Computed values

- Cr3Ge5Se2Te6 (Cm, monoclinic): PET-OMat-S (machine-learned potential) unit-cell volume 803.0 Å³, number of formula units Z 2, volume per atom 25.09 Å³
- NiPtRu6 (P4/nmm): SevenNet-0 (machine-learned potential) unit-cell volume (16 atoms) 222.5 Å³
- TlNbTeO5 (Cc, monoclinic): r2SCAN+rVV10 unit-cell volume 507.5 Å³, number of formula units Z 4
- Sc3Ga (Pm-3m): r²SCAN unit-cell volume 83.80 Å³, number of atoms in the cell 4
- rock-salt ScP (Fm-3m): GGA-PBE unit-cell volume (Z = 4) 149.8 Å³
- lithium iron oxide Li2FeO2 (P-3m1, trigonal): CHGNet 0.3.0 (machine-learned potential) unit-cell volume 46.09 Å³, number of formula units Z 1
- Co4HfZrSi4 (C2/m): GGA-PBE unit-cell volume (20 atoms) 271.3 Å³
- Pt3Ag intermetallic (Cmmm, orthorhombic): GGA-PBEsol unit-cell volume 122.2 Å³, number of formula units Z 2
- BiSbNb2O8 (P-1): SevenNet-l3i5+D3(BJ) (machine-learned potential) unit-cell volume 330.8 Å³, number of formula units Z 2, volume per atom 13.78 Å³
- LaMgInGe2 (P3m1): r²SCAN unit-cell volume (Z = 1) 126.2 Å³
- thallium chromium fluoride TlCrF6 (R-3, rhombohedral): r²SCAN unit-cell volume (hexagonal axes, Z = 3) 320.5 Å³, volume per atom 13.35 Å³
- In2PAs (P213): PET-OMAD-S (machine-learned potential) unit-cell volume 389.7 Å³, number of atoms in the cell 16
- Al3B5N6P2 (P3m1): r2SCAN+rVV10 unit-cell volume 210.2 Å³, number of atoms in the cell 16
- lutetium bismuth oxide Lu2BiO2 (P-3m1, trigonal): r2SCAN+rVV10 unit-cell volume (Z = 1) 90.25 Å³
- Al12Sb3PAs8 (Cm, monoclinic): GFN1-xTB (tight binding) unit-cell volume (Z = 2) 1075 Å³, volume per atom 22.39 Å³
- Sc2Se2Te (Immm): DFT-LDA unit-cell volume 250.0 Å³, number of atoms in the cell 10, volume per atom 25.00 Å³